{"compound": "rock-salt manganese mononitride", "space_group": "Fm-3m", "method": "r2SCAN", "cell volume V (8 atoms) [Å³]": 73.44}
{"compound": "Mg2Pb2SSe3", "space_group": "P3m1", "method": "PET-OMAD-S (machine-learned potential)", "cell volume V [Å³]": 243.5, "number of atoms in the cell": 8}
{"compound": "Mo3Rh4", "space_group": "Cmcm", "method": "r2SCAN", "cell volume V [Å³]": 401.8, "number of formula units Z": 4}
{"compound": "MgRh4Zn2Si", "space_group": "P4/mmm", "method": "r2SCAN", "cell volume V [Å³]": 106.5, "number of atoms in the cell": 8}
{"compound": "thallium hexafluorogermanate", "space_group": "P-3m1", "method": "r2SCAN", "cell volume V (Z = 1) [Å³]": 141.6, "volume per atom [Å³]": 15.73}
{"compound": "CuF4Zn", "space_group": "C2/c", "method": "r2SCAN+U", "cell volume V (24 atoms) [Å³]": 271.7}
{"compound": "ZrNbC", "space_group": "R3m", "method": "LDA", "cell volume V (hexagonal axes) [Å³]": 134.5, "number of formula units Z": 3}
{"compound": "Hf3Mn2RuO", "space_group": "F-43m", "method": "r2SCAN", "cell volume V (Z = 16) [Å³]": 1700, "volume per atom [Å³]": 15.18}